Simulation summary

[WC] TaMn4Pt [F-43m]: formation energy per atom = -0.23 eV/atom
[r²SCAN] PtAu₂Al₆ [Immm]: L* (CIELAB colour) = 89, a* value = -5, color parameter b* = 65, C* (CIELAB color) = 65
[r2SCAN+rVV10] CsRbAgAs [P21/m]: distance to the convex hull = 1 meV/atom, energy of cohesion = 2.44 eV/atom, theoretical density = 4.93 g/cm³
[r²SCAN] CeGdO₂Te [I4mm]: effective mass of electrons in the (001) plane = 2.7 m_e, electron effective mass along c = 18 m_e